Computed values

Compound; Symmetry; Functional; Result
Al₄AsBi₃; P4̄3m; HSE06 hybrid DFT; "conventional cell volume 235.9 Å³; number of formula units Z 1; volume per atom 29.49 Å³"
Ge₃P₄; P4̄3m; HSE06 hybrid DFT; "conventional cell volume 142.4 Å³; number of formula units Z 1; volume per atom 20.34 Å³"
LiGaSe₂; Pna2₁; vdW-DF-cx; "conventional cell volume 375.5 Å³; number of atoms in the cell 16; volume per atom 23.47 Å³"
MoIr₄Al₅; P4/mmm; HSEsol; "conventional cell volume 133.9 Å³; number of formula units Z 1"
YAlSi; Cmcm; AM05; "conventional cell volume 251.8 Å³; number of formula units Z 4; volume per atom 20.98 Å³"
Pt2PdSn; I-4m2; r2SCAN meta-GGA; "conventional cell volume 130.1 Å³; number of atoms in the cell 8; volume per atom 16.26 Å³"
La2Ir2Al3; C2/m; r2SCAN+SOC; "conventional cell volume (14 atoms) 293.3 Å³; volume per atom 20.95 Å³"
RbClF₂; R3̄m; PET-MAD-S 1.6 (machine-learned potential); "conventional cell volume (hexagonal axes) 228.2 Å³; number of atoms in the cell 12"
Y2TeS; R-3m; SevenNet-l3i5 (machine-learned potential); "conventional cell volume (hexagonal axes) 305.1 Å³; number of formula units Z 3"
AlPO4; C2; r2SCAN meta-GGA; "conventional cell volume 621.4 Å³; number of formula units Z 6"
KMnO4; Pnma; r2SCAN+U; "conventional cell volume 375.4 Å³; number of formula units Z 4; volume per atom 15.64 Å³"
Ti₂GaAl; Cmmm; MACE-MPA-0 (machine-learned potential); "conventional cell volume 126.9 Å³; number of formula units Z 2"
MoCu₄; I4/m; DFT (PBEsol); conventional cell volume (Z = 2) 122.3 Å³
La₄SbSe₃; Pmmm; r2SCAN meta-GGA; "conventional cell volume 241.3 Å³; number of formula units Z 1"
ordered In₀.₃₇₅Al₀.₆₂₅P₀.₇₅As₀.₂₅; R3m; r2SCAN meta-GGA; "conventional cell volume (hexagonal axes) 1104 Å³; number of atoms in the cell 48; volume per atom 23.00 Å³"
BaYbY₂O₅; Cmcm; DFT (PBE); conventional cell volume (36 atoms) 566.3 Å³